DFT results

r²SCAN shifted to the HSE06 gap gives paracostibite (CoSbS) a static index of refraction (electronic only) of 4.29, an electronic contribution to the dielectric constant of 18.4, a refractive index n (λ = 589 nm) of 5.59, a double refraction at long wavelengths of 0.360, a birefringence (λ = 589 nm) of 0.632 and a threshold energy for direct absorption of 1 per micrometer of 1.24 eV.
r²SCAN+rVV10 shifted to the HSE06 gap gives RbBi3S5 (Pnma) a static index of refraction (electronic only) of 3.04, an electronic contribution to the dielectric constant of 9.23, a refractive index n (λ = 589 nm) of 3.57, a double refraction at long wavelengths of 0.154, a birefringence (λ = 589 nm) of 0.139 and a threshold energy for direct absorption of 1 per micrometer of 2.21 eV.